formula, symmetry, theory, IR intensity of the most intense mode [km/mol], total infrared absorption intensity [km/mol], highest polar LO phonon frequency [cm-1]
Ho(OH)3, P63/m, r2SCAN, 1320, 3008, 3803